Calculated properties

| formula | space group | method | result |
|---|---|---|---|
| HgCdO2 | C2/m | r2SCANh | cell volume 128.0 Å³; number of atoms in the cell 8 |
| InScMo2O8 | P-3m1 | PBEsol | unit-cell volume (12 atoms) 211.1 Å³ |